{"formula": "amorphous Si60C40 at 2.569 g/cm³", "xc": "r2SCAN with HSE06's shift", "remark": "a learned potential made the glass; this method failed a lab check: refractive index", "optical constant n at 633 nm": 3.292}
{"formula": "In0.6Zn0.33Al0.07O1.33 glass", "xc": "r2SCAN with HSE06's shift", "remark": "a learned potential made the glass", "optical constant n at 633 nm": 2.092}
{"formula": "Sn0.71Mg0.22Ga0.07O1.75 glass", "xc": "r2SCAN with HSE06's shift", "remark": "a learned potential made the glass", "optical constant n at 633 nm": 2.004}
{"formula": "Zn0.61Sn0.19In0.11Ga0.09O1.29 glass", "xc": "r2SCAN with HSE06's shift", "remark": "a learned potential made the glass", "optical constant n at 633 nm": 2.051}